{"formula": "cubic ScPdCu4", "sg": "F-43m", "xc": "r2SCAN", "free-carrier plasma energy without interband screening [eV]": 4.86, "energy of the lowest plasmon mode [eV]": 8.75, "−ε′/ε″ (633 nm)": 0.15, "opaque-surface solar absorptance α_sol [%]": 38, "visible light transmittance of a 10 nm film [%]": 25, "average imaginary part of the interband relative permittivity (800–2500 nm)": 39}
{"formula": "orthorhombic ScAu7Zn5", "sg": "Imm2", "xc": "r2SCAN", "free-carrier plasma energy without interband screening [eV]": 4.87, "minimum unscreened plasma energy over polarizations [eV]": 4.59, "−ε′/ε″ (633 nm)": 0.84, "opaque-surface solar absorptance α_sol [%]": 28, "visible light transmittance of a 10 nm film [%]": 25, "width of the photon-energy range with hyperbolic dispersion [eV]": 0.00}